Task: estimate the r2SCAN+rVV10 result for a (010) slab of monoclinic C8H8Br2CoN2S2 [C2/c] (2 Br termination above 4 H).
Answer: E_surf 0.2 J/m^2

Task: estimate the r²SCAN result for hexagonal TaIrGa [P-62m].
Answer: avg. Bader charge (Ta) 1.30 e, avg. Bader charge (Ir) -1.48 e and avg. Bader charge (Ga) 0.18 e

Task: estimate the r2SCAN+U result for jarosite-type RbFe3(SeO4)2(OH)6.
Answer: H-site Vzz 3.85 ×10²¹ V/m², EFG asymmetry (H) 0.07, H quadrupolar coupling magnitude 0.266 MHz, highest H NQR frequency 0.204 MHz, Se-site Vzz -4.03 ×10²¹ V/m² and EFG asymmetry (Se) 0.01

Q: What does GFN1-xTB (tight binding) give for the point defect V_Si[0] (site 2 of 11) in monoclinic Ge4Si11C [Cm] (32 atoms/cell)?
A: The DOS near EF (about ±0.4 eV) is 0.229 states/eV per atom.

Q: What does GGA-PBEsol give for SrPbMgO2ICl [Cm] (remark: without LO-TO splitting)?
A: The highest Γ-point phonon frequency is 595 cm⁻¹.

Task: estimate the r2SCAN with HSE06 band edges result for the point defect Mo_V in cubic hafnium pyrovanadate [Pa-3] (remark: further charges may be stable).
Answer: trap level Et − Ev (0/+1) 3.41 eV and trap depth Ec − Et (0/+1) 0.73 eV

Q: What does GGA-PBEsol give for tetragonal PdAl5 [I4/mcm]?
A: The DOS near EF (about ±0.4 eV) is 0.276 states/eV per atom.

Q: What does PBEsol+D3(BJ) give for trigonal CaZnO2 [P3_121] (remark: doubtful: it includes the strain energy of another functional's geometry)?
A: The formation energy is -2.3 eV atom⁻¹.

Task: estimate the HSE result for trigonal La3O3(BO3) [P-3].
Answer: calculated minimum direct band gap 4.31 eV and calculated E_gap with SO coupling 4.18 eV

Task: estimate the HSE06 + SOC result for Zn2SnTe4 [P-42m].
Answer: electrical conductivity per relaxation time σ/τ of the undoped material at 300 K 0.018 ×10¹⁸ per Ω m s, electrical conductivity per relaxation time σ/τ of the undoped material at 600 K 0.36 ×10¹⁸ per Ω m s and electrical conductivity per relaxation time σ/τ of the undoped material at 900 K 1.4 ×10¹⁸ per Ω m s

Task: estimate the r²SCAN result for tetragonal CaFe2Al2B [P4/mmm].
Answer: resistivity–mean free path product along the worst axis 29.2 ×10⁻¹⁶ Ω m²

Q: What does r²SCAN give for CuZnSnO4 [Imma]?
A: The 1D u_rms(Cu) at 298 K is 0.075 angstrom, the 1D u_rms(Zn) at 298 K is 0.078 angstrom, the 1D u_rms(Sn) at 298 K is 0.062 angstrom and the 1D u_rms(O) at 298 K is 0.076 angstrom.